Task: estimate the r²SCAN+rVV10 result for Rb2SrPaS4 in P2/m.
Answer: Pa magnetic moment 0.93 Bohr magnetons